Simulation summary

DFT-r2SCAN predicts that SrTi2Bi2O (P4/mmm) has an elastic constant (C11) of 137 GPa, an elastic constant (C12) of 60.6 GPa, an elastic constant (C13) of 39.4 GPa, an elastic constant (C33) of 87.9 GPa, an elastic constant (C44) of 17.1 GPa and an elastic constant (C66) of 44.4 GPa.

DFT-r2SCAN gives BaAl2SiS6 (P1) an elastic constant (C45) of 3.9 GPa, an elastic constant (C46) of 1.1 GPa and an elastic constant (C56) of 4.6 GPa.

r²SCAN+U gives KTP-type KCr(PO4)F an elastic constant (C44) of 56.7 GPa, an elastic constant (C55) of 57.3 GPa and an elastic constant (C66) of 44.7 GPa.

DFT-r2SCAN predicts that BaCo2Al5 (Immm) has an elastic constant (C11) of 144 GPa, an elastic constant (C12) of 37.3 GPa, an elastic constant (C13) of 4.4 GPa, an elastic constant (C22) of 162 GPa, an elastic constant (C23) of 48.0 GPa and an elastic constant (C33) of 89.7 GPa.

DFT-r2SCAN predicts that LiDyP4O12 (C2/c) has an elastic constant (C44) of 36.7 GPa, an elastic constant (C55) of 40.1 GPa, an elastic constant (C66) of 25.7 GPa, an elastic constant (C15) of 11.5 GPa, an elastic constant (C25) of 5.8 GPa and an elastic constant (C35) of 14.8 GPa.

DFT-r2SCAN gives LaFeGa (C2/m) an elastic constant (C11) of 93.1 GPa, an elastic constant (C12) of 51.1 GPa, an elastic constant (C13) of 25.4 GPa, an elastic constant (C22) of 136 GPa, an elastic constant (C23) of 35.2 GPa and an elastic constant (C33) of 78.5 GPa.

r²SCAN+rVV10 gives β-TeO2 (Pbca) an elastic constant (C11) of 40.8 GPa, an elastic constant (C12) of 38.9 GPa, an elastic constant (C13) of 26.6 GPa, an elastic constant (C22) of 94.5 GPa, an elastic constant (C23) of 26.9 GPa and an elastic constant (C33) of 51.1 GPa.

DFT-r2SCAN predicts that Hf2TiNi2Pd2As4 (Pm) has an elastic constant (C46) of 3.4 GPa.

DFT-r2SCAN predicts that Lu2Ti2O7 (C2/m) has an elastic constant (C11) of 230 GPa, an elastic constant (C12) of 118 GPa, an elastic constant (C13) of 113 GPa, an elastic constant (C22) of 174 GPa, an elastic constant (C23) of 106 GPa and an elastic constant (C33) of 195 GPa.

DFT-r2SCAN gives CaIrO3 (Cmcm) an elastic constant (C11) of 417 GPa, an elastic constant (C12) of 102 GPa, an elastic constant (C13) of 77.6 GPa, an elastic constant (C22) of 239 GPa, an elastic constant (C23) of 133 GPa and an elastic constant (C33) of 363 GPa.

r²SCAN+rVV10 gives C10H8CoN8O2 (P-1) an elastic constant (C24) of 14.5 GPa, an elastic constant (C25) of 1.0 GPa, an elastic constant (C26) of 10.1 GPa, an elastic constant (C34) of 8.0 GPa, an elastic constant (C35) of 1.5 GPa and an elastic constant (C36) of 1.7 GPa.

DFT-r2SCAN predicts that W3Ni2Ir2 (Cmmm) has an elastic constant (C11) of 541 GPa, an elastic constant (C12) of 240 GPa, an elastic constant (C13) of 208 GPa, an elastic constant (C22) of 563 GPa, an elastic constant (C23) of 141 GPa and an elastic constant (C33) of 646 GPa.